We ran DFT (r2SCAN) on orthorhombic O₁₆Sn₇Ti in Immm, #71 and found that its effective hole mass parallel to a is 1.5 mₑ, its mh* (∥ b) is 1.5 mₑ and its hole effective mass along the c axis is 2.0 mₑ.
We ran DFT (r2SCAN) on orthorhombic AgK₃O₂ in Ibam, #72 and found that its hole effective mass along the c axis is 4.4 mₑ, its effective hole mass parallel to a is 15 mₑ and its mh* (∥ b) is 18 mₑ.
We ran DFT (r2SCAN) on rhombohedral HfO₁₂Tl₂W₃ in R-3m, #166 and found that its hole effective mass in the ab plane is 3.9 mₑ and its hole effective mass along the c axis is 1.4 mₑ.
We ran r²SCAN+rVV10 on Fe2VSe3 in P21/m and found that its mh* (∥ b) is 0.20 mₑ and its effective hole mass parallel to a is 1.8 mₑ.
We ran r²SCAN+rVV10 on triclinic TcH₃C₂O₂Cl₂ in P-1, #2 and found that its hole effective mass at 12° from [01−1] is 3.9 mₑ, its hole effective mass at 5° from [011] is 6.8 mₑ and its hole effective mass at 5° from the normal to the bc plane is 20 mₑ.
We ran DFT (r2SCAN) on orthorhombic BiGaO₃ in Pnma, #62 and found that its mh* (∥ b) is 1.1 mₑ, its effective hole mass parallel to a is 1.2 mₑ and its hole effective mass along the c axis is 3.2 mₑ.
When Ag(HF2)F3 in P-1 is calculated with r²SCAN+rVV10, the effective hole mass parallel to a is 0.12 mₑ, the mh* (7° from c*) is 4.5 mₑ and the hole effective mass mh* at 5° from the b* axis is 5.8 mₑ.
When monoclinic NiO₃Pd in C2/c, #15 is calculated with r²SCAN+U, the hole effective mass at 14° from the normal to the bc plane is 3.1 mₑ, the mh* (∥ b) is 5.5 mₑ and the mh* (14° from c) is 9.5 mₑ.
When glaserite-type FeNa₃O₈P₂ is calculated with r²SCAN+U, the mh* (∥ b) is 9.7 mₑ, the mh* (16° from c*) is 11 mₑ and the m* of holes at 16° from the a-axis is 18 mₑ.
When tetragonal BrCe₂ClO₂ in P4mm, #99 is calculated with r²SCAN+U, the hole effective mass in the ab plane is 9.5 mₑ.
We ran r²SCAN+rVV10 on RbCdAs in P63/mmc and found that its hole effective mass in the ab plane is 0.27 mₑ and its hole effective mass along the c axis is 4.7 mₑ.
When monoclinic KZrF₅·H₂O in P2₁/c, #14 is calculated with DFT (r2SCAN), the mh* (∥ b) is 17 mₑ and the hole effective mass at 9° from the normal to the bc plane is 45 mₑ.
We ran DFT (r2SCAN) on AgZnF3 in Cmcm and found that its effective hole mass parallel to a is 4.9 mₑ and its hole effective mass along the c axis is 10 mₑ.
When KHg2InF8 in P-1 is calculated with DFT (r2SCAN), the m* of holes at 30° from the a-axis is 2.5 mₑ, the hole effective mass at 14° from [011] is 10 mₑ and the hole effective mass at 16° from [11−1] is 17 mₑ.
When triclinic InSe₃ in P1, #1 is calculated with r²SCAN+rVV10, the hole effective mass at 12° from [10−1] is 0.68 mₑ, the hole effective mass at 19° from [1−10] is 1.2 mₑ and the hole effective mass at 23° from [110] is 2.3 mₑ.
When triclinic C₁₆H₂₈N₂NiO₁₀S₄ in P-1, #2 is calculated with r²SCAN+rVV10, the m* of holes at 5° from the a-axis is 8.9 mₑ.
We ran DFT (r2SCAN) on orthorhombic ClO₂SbSr in Cmcm, #63 and found that its effective hole mass parallel to a is 1.1 mₑ and its hole effective mass along the c axis is 3.8 mₑ.
When triclinic BiInO₈Ta₂ in P-1, #2 is calculated with DFT (r2SCAN), the hole effective mass at 15° from [1−11] is 4.1 mₑ, the hole effective mass at 19° from [10−1] is 5.1 mₑ and the hole effective mass at 25° from [111] is 20 mₑ.
When MgMnF5 in P-1 is calculated with r²SCAN+U, the hole effective mass at 16° from [011] is 4.4 mₑ, the hole effective mass at 9° from [01−1] is 13 mₑ and the hole effective mass at 9° from the normal to the bc plane is 28 mₑ.
When rhombohedral AlBiO₃ in R3m, #160 is calculated with DFT (r2SCAN), the hole effective mass in the ab plane is 1.4 mₑ and the hole effective mass along the c axis is 2.4 mₑ.
We ran r²SCAN+rVV10 on orthorhombic Ba₃Br₈K₂ in Cmmm, #65 and found that its mh* (∥ b) is 0.80 mₑ, its hole effective mass along the c axis is 3.0 mₑ and its effective hole mass parallel to a is 3.9 mₑ.
We ran DFT (r2SCAN) on orthorhombic Ag₅SbSe₄ in Cmc2₁, #36 and found that its effective hole mass parallel to a is 0.45 mₑ, its hole effective mass along the c axis is 0.98 mₑ and its mh* (∥ b) is 1.3 mₑ.
When rhombohedral BaO₃Zr in R-3, #148 is calculated with DFT (r2SCAN), the hole effective mass in the ab plane is 4.2 mₑ and the hole effective mass along the c axis is 6.6 mₑ.
We ran DFT (r2SCAN) on monoclinic La₃O₁₂Sc₄Y in Pm, #6 and found that its mh* (5° from c) is 2.6 mₑ, its mh* (∥ b) is 3.0 mₑ and its hole effective mass at 5° from the normal to the bc plane is 5.3 mₑ.